Crystal, Space group, Method, Remark, Result
ordered CuBr0.5I0.5, R3m, PBE, -, "unit-cell volume (hexagonal axes, 12 atoms) 308.4 Å³"
ordered Cs2Ba0.5Sr0.5CdAs2, I-42m, rMS-RPBEl, -, unit cell volume (24 atoms) 947.5 Å³; volume per atom 39.48 Å³
Pb5Se4Te, P-6m2, PET-OMat-S (machine-learned potential), -, cell volume V 766.0 Å³; number of formula units Z 2; volume per atom 38.30 Å³
BiLi5O5, C2/m, HSE06, -, unit cell volume 229.2 Å³; number of formula units Z 2; volume per atom 10.42 Å³
KRbPdO2, C2/m, SevenNet-l3i5+D3(BJ) (machine-learned potential), -, unit cell volume 346.7 Å³; number of atoms in the cell 20
α-CF4, C2/c, HSE06+D3, "doubtful: the pseudopotential, basis or grid may have caused an error", unit cell volume (Z = 4) 264.3 Å³
ordered Mg0.5Zn0.5S0.5Se0.5, P3m1, CHGNet 0.3.0+D3(BJ) (machine-learned potential), -, cell volume 90.25 Å³; number of atoms in the cell 4
Y4IrGa12, Im-3m, r2SCAN, -, volume of the unit cell 627.3 Å³; number of atoms in the cell 34
PtRh5, P4/mmm, r2SCAN, -, volume of the conventional unit cell 84.19 Å³; number of formula units Z 1
Al3PAs2, I-4m2, PBEsol, -, unit cell volume 264.9 Å³; number of atoms in the cell 12
Ba2CdO3, P-3m1, LDA, -, cell volume 103.5 Å³; number of atoms in the cell 6
LiNOZr, Pmmn, PBEsol, -, volume of the conventional unit cell 86.11 Å³; number of atoms in the cell 8